Computed values

We ran r2SCAN on α-OsP$_4$ and found that its Os-projected mean phonon frequency is 159 cm-1 and its P-projected mean phonon frequency is 369 cm-1.

When WTaRbO$_6$ in #46 is calculated with r2SCAN, the Rb-projected mean phonon frequency is 51 cm-1, the Ta-projected mean phonon frequency is 170 cm-1, the W-projected mean phonon frequency is 199 cm-1 and the O-projected mean phonon frequency is 452 cm-1.

We ran r²SCAN+rVV10 on Bi$_8$Se$_9$ in #166 and found that its Bi-projected mean phonon frequency is 73 cm-1 and its Se-projected mean phonon frequency is 119 cm-1.

We ran r2SCAN on Hf$_3$Ge$_2$ in #127 and found that its Hf-projected mean phonon frequency is 121 cm-1 and its Ge-projected mean phonon frequency is 195 cm-1.

When Mg$_2$BaSe$_3$ in #71 is calculated with r²SCAN+rVV10, the Ba-projected mean phonon frequency is 73 cm-1, the Mg-projected mean phonon frequency is 228 cm-1 and the Se-projected mean phonon frequency is 125 cm-1.

We ran r2SCAN on CuYSi in #194 and found that its Y-projected mean phonon frequency is 134 cm-1, its Cu-projected mean phonon frequency is 155 cm-1 and its Si-projected mean phonon frequency is 272 cm-1.

We ran r2SCAN on Rh$_3$W in #194 and found that its W-projected mean phonon frequency is 135 cm-1 and its Rh-projected mean phonon frequency is 186 cm-1.

When MnNiF$_6$ in #148 is calculated with r²SCAN+U, the Ni-projected mean phonon frequency is 230 cm-1, the Mn-projected mean phonon frequency is 388 cm-1 and the F-projected mean phonon frequency is 333 cm-1.

We ran r²SCAN+rVV10 on orthorhombic PbCsBr$_3$ and found that its Cs-projected mean phonon frequency is 56 cm-1, its Pb-projected mean phonon frequency is 63 cm-1 and its Br-projected mean phonon frequency is 83 cm-1.

We ran r2SCAN on Mg2VO3(PO4) in Cm and found that its Mg-projected mean phonon frequency is 290 cm-1, its V-projected mean phonon frequency is 418 cm-1, its P-projected mean phonon frequency is 639 cm-1 and its O-projected mean phonon frequency is 490 cm-1.

When ice XI (H$_2$O) is calculated with r²SCAN+rVV10, the H-projected mean phonon frequency is 1707 cm-1 and the O-projected mean phonon frequency is 381 cm-1.

When SrVMoO6 in P1 is calculated with r²SCAN+U, the Sr-projected mean phonon frequency is 119 cm-1, the V-projected mean phonon frequency is 314 cm-1, the Mo-projected mean phonon frequency is 253 cm-1 and the O-projected mean phonon frequency is 437 cm-1.

We ran r²SCAN+rVV10 on elpasolite YNaCs$_2$Cl$_6$ and found that its Cs-projected mean phonon frequency is 47 cm-1, its Na-projected mean phonon frequency is 180 cm-1, its Y-projected mean phonon frequency is 163 cm-1 and its Cl-projected mean phonon frequency is 138 cm-1.

When Magnéli phase Ti$_7$O$_{13}$ is calculated with r²SCAN+U, the Ti-projected mean phonon frequency is 290 cm-1 and the O-projected mean phonon frequency is 433 cm-1.

When PrSF in #129 is calculated with r2SCAN, the Pr-projected mean phonon frequency is 127 cm-1, the S-projected mean phonon frequency is 239 cm-1 and the F-projected mean phonon frequency is 262 cm-1.

We ran r²SCAN+U on NiLaF$_5$ in #15 and found that its La-projected mean phonon frequency is 144 cm-1, its Ni-projected mean phonon frequency is 236 cm-1 and its F-projected mean phonon frequency is 258 cm-1.

We ran r2SCAN on CuNa$_2$F$_4$ in #14 and found that its Na-projected mean phonon frequency is 200 cm-1, its Cu-projected mean phonon frequency is 215 cm-1 and its F-projected mean phonon frequency is 274 cm-1.

We ran r2SCAN on FeCaOSe in #62 and found that its Ca-projected mean phonon frequency is 189 cm-1, its Fe-projected mean phonon frequency is 183 cm-1, its O-projected mean phonon frequency is 410 cm-1 and its Se-projected mean phonon frequency is 133 cm-1.

We ran r²SCAN+U on BiMn$_2$O$_6$P in #62 and found that its Bi-projected mean phonon frequency is 112 cm-1, its Mn-projected mean phonon frequency is 194 cm-1, its P-projected mean phonon frequency is 631 cm-1 and its O-projected mean phonon frequency is 454 cm-1.

When TlKO in #12 is calculated with r²SCAN+rVV10, the K-projected mean phonon frequency is 134 cm-1, the Tl-projected mean phonon frequency is 76 cm-1 and the O-projected mean phonon frequency is 293 cm-1.

We ran r²SCAN+rVV10 on TaNSe in R-3m and found that its average phonon wavenumber is 296 cm-1, its Debye temperature from the first moment of the phonon density of states is 568 K, its width of the largest phonon bandgap is 169 cm-1, its zero-point vibrational energy (ZPVE) is 55.0 meV per atom and its specific heat c$_v$ at 298 K is 0.223 J g⁻¹ K⁻¹.

We ran r2SCAN on Ge3Si2O(PO4)6 in P-31c and found that its Ge-projected mean phonon frequency is 287 cm-1, its Si-projected mean phonon frequency is 612 cm-1, its P-projected mean phonon frequency is 665 cm-1 and its O-projected mean phonon frequency is 550 cm-1.

When MoGaO$_4$ in #109 is calculated with r²SCAN+U, the Ga-projected mean phonon frequency is 228 cm-1, the Mo-projected mean phonon frequency is 256 cm-1 and the O-projected mean phonon frequency is 470 cm-1.

We ran r²SCAN+rVV10 on PbSnTe2 in R-3m and found that its Pb-projected mean phonon frequency is 53 cm-1, its Sn-projected mean phonon frequency is 71 cm-1 and its Te-projected mean phonon frequency is 84 cm-1.

When BaAgAuSnSe4 in C2 is calculated with r²SCAN+rVV10, the Ag-projected mean phonon frequency is 80 cm-1, the Ba-projected mean phonon frequency is 70 cm-1, the Au-projected mean phonon frequency is 71 cm-1, the Sn-projected mean phonon frequency is 143 cm-1 and the Se-projected mean phonon frequency is 137 cm-1.

We ran r²SCAN+rVV10 on C$_{12}$H$_{24}$Cl$_2$CuMn$_2$N$_4$O$_8$ in #2 and found that its Cl-projected mean phonon frequency is 139 cm-1.

We ran r²SCAN+U on NiBa$_3$O$_4$ in #148 and found that its Ba-projected mean phonon frequency is 99 cm-1, its Ni-projected mean phonon frequency is 207 cm-1 and its O-projected mean phonon frequency is 298 cm-1.

When MgAs$_2$ in #98 is calculated with r2SCAN, the Mg-projected mean phonon frequency is 218 cm-1 and the As-projected mean phonon frequency is 161 cm-1.

When AgFeC$_2$O$_6$ in #148 is calculated with r²SCAN+U, the Ag-projected mean phonon frequency is 85 cm-1, the Fe-projected mean phonon frequency is 236 cm-1, the C-projected mean phonon frequency is 992 cm-1 and the O-projected mean phonon frequency is 517 cm-1.

We ran r2SCAN on Ti$_3$Sb in #223 and found that its Ti-projected mean phonon frequency is 200 cm-1 and its Sb-projected mean phonon frequency is 132 cm-1.

We ran r2SCAN on AlLa$_3$O$_6$ in #36 and found that its La-projected mean phonon frequency is 140 cm-1, its Al-projected mean phonon frequency is 465 cm-1 and its O-projected mean phonon frequency is 381 cm-1.

We ran r2SCAN on GaCa$_3$N$_3$ in #176 and found that its Ca-projected mean phonon frequency is 217 cm-1, its Ga-projected mean phonon frequency is 222 cm-1 and its N-projected mean phonon frequency is 424 cm-1.